Q: What does vdW-DF2 give for rhombohedral SiI₃ (hexaiododisilane) [No. 148]?
A: The volume of the unit cell (hexagonal axes) is 1046 Å³ and the number of atoms in the cell is 24.

Task: estimate the GGA-PBEsol result for orthorhombic Au₃PSe₄ [No. 31].
Answer: cell volume (Z = 2) 371.1 Å³

Task: estimate the MACE-MPA-0 (machine-learned potential) result for ZnSnO2 [Pm].
Answer: unit cell volume (Z = 1) 62.44 Å³ and volume per atom 15.61 Å³

Q: What does r²SCAN give for monoclinic TiBN₂ [No. 15]?
A: The unit-cell volume is 442.1 Å³, the number of atoms in the cell is 48 and the volume per atom is 9.210 Å³.